Calculated properties

cubic Ga3Cu8Ti5 [Pm-3m] by PBEsol, Reuss's bound at 300 K → Reuss bulk modulus at 300 K by PBEsol 140.5 GPa